Computed values

PET-OMAD-S (machine-learned potential) run on ZrVN2 (R-3m) finished: volume of the conventional unit cell (hexagonal axes) = 120.9 Å³, number of formula units Z = 3
r²SCAN run on Gd7Ni4Sb7 (R3) finished: cell volume (hexagonal axes) = 1339 Å³, number of atoms in the cell = 54, volume per atom = 24.80 Å³
optB86b-vdW run on rhombohedral K2Cd(CO3)2 (R-3m, no. 166) finished: unit cell volume (hexagonal axes) = 438.9 Å³, number of formula units Z = 3
r2SCAN+rVV10 run on orthorhombic ThSiH (Cmcm, no. 63) finished: volume of the unit cell (Z = 4) = 198.4 Å³
PBEsol run on RbNaCdTe2 (P2/c) finished: unit cell volume = 351.2 Å³, number of formula units Z = 2
LDA run on fluorite-type titanium hydride finished: unit cell volume = 81.85 Å³, number of atoms in the cell = 12
rev-vdW-DF2 run on orthorhombic thallium iodide finished: unit-cell volume (Z = 4) = 311.6 Å³
r2SCAN+rVV10 run on monoclinic RbAuPSe2S (C2/m, no. 12) finished: conventional cell volume (24 atoms) = 646.6 Å³
r2SCAN+rVV10 run on monoclinic Li11Ta3O12F2 (C2/m, no. 12) finished: unit cell volume (Z = 2) = 486.1 Å³, volume per atom = 8.680 Å³
PBEsol run on ZrMoC2 (P-6m2) finished: unit cell volume = 44.67 Å³, number of atoms in the cell = 4
PBEsol run on tetragonal Ca2Ni4AgP3 (P-4m2, no. 115) finished: volume of the conventional unit cell (10 atoms) = 147.1 Å³, volume per atom = 14.71 Å³
SevenNet-l3i5+D3(BJ) (machine-learned potential) run on tetragonal Rb2MgCl2I2 (I4/mmm, no. 139) finished: unit cell volume = 465.7 Å³, number of atoms in the cell = 14
r2SCAN+rVV10 run on orthorhombic RbLaCdS3 (Cmcm, no. 63) finished: unit cell volume = 693.1 Å³, number of formula units Z = 4
SevenNet-0 (machine-learned potential) run on rhombohedral Pb4Sn3Te7 (R3m, no. 160) finished: unit cell volume (hexagonal axes, 42 atoms) = 1439 Å³
r²SCAN run on monoclinic AuSn (P21/m, no. 11) finished: volume of the conventional unit cell (Z = 2) = 88.41 Å³
PET-OMat-S (machine-learned potential) run on tetragonal Sc2Zr2FeRuCo2 (I4mm, no. 107) finished: volume of the unit cell = 257.7 Å³, number of atoms in the cell = 16
r2SCAN+rVV10 run on SnCdSeTe (Pmn21) finished: unit cell volume = 217.7 Å³, number of formula units Z = 2
PET-MAD-S 1.6 (machine-learned potential) run on hexagonal ScAgO2 (P63/mmc, no. 194) finished: unit cell volume (Z = 2) = 110.1 Å³, volume per atom = 13.77 Å³
PET-OMat-S (machine-learned potential) run on Sc3GaN4 (P-6m2) finished: unit cell volume = 104.8 Å³, number of formula units Z = 1
PBEsol run on tetragonal Ta3RhPt2 (P4/mmm, no. 123) finished: cell volume (Z = 1) = 94.28 Å³
r²SCAN run on cubic K2NaYF6 (Fm-3m, no. 225) finished: cell volume V = 664.8 Å³, number of formula units Z = 4
r²SCAN run on rhombohedral Al7PAs6 (R3m, no. 160) finished: unit cell volume (hexagonal axes) = 945.4 Å³, number of atoms in the cell = 42, volume per atom = 22.51 Å³
PBEsol run on CrFeTe2 (P-3m1) finished: volume of the unit cell (Z = 1) = 73.87 Å³, volume per atom = 18.47 Å³
r²SCAN run on hexagonal LiYb2ZnIn2 (P-6m2, no. 187) finished: volume of the unit cell = 140.5 Å³, number of atoms in the cell = 6, volume per atom = 23.42 Å³
PET-OMat-S (machine-learned potential) run on TiWCoRu5Al4 (Pmm2) finished: unit cell volume = 165.5 Å³, number of formula units Z = 1
PBEsol run on monoclinic PbCdTe2O6 (Pm, no. 6) finished: volume of the conventional unit cell = 157.7 Å³, number of atoms in the cell = 10
PBEsol run on tetragonal Pt8Pd (I4/mmm, no. 139) finished: unit-cell volume = 269.4 Å³, number of formula units Z = 2
r²SCAN run on tetragonal SrGa2Al2 (I4/mmm, no. 139) finished: unit-cell volume (10 atoms) = 209.5 Å³
r2SCAN+U run on orthorhombic Li2NiMnO4 (Imma, no. 74) finished: unit cell volume = 275.5 Å³, number of formula units Z = 4
SCAN+rVV10 run on monoclinic BiSb2As5Te6 (Pm, no. 6) (remark: doubtful: it relaxed to a cell whose proportions differ from the given one's by over 8%) finished: volume of the conventional unit cell = 387.4 Å³, number of formula units Z = 1
PBEsol run on trigonal Pb4Cd2Se5Te (P-3m1, no. 164) finished: cell volume (12 atoms) = 324.4 Å³
r²SCAN run on Mo3Al4B2 (Cmcm) finished: unit cell volume = 925.9 Å³, number of atoms in the cell = 72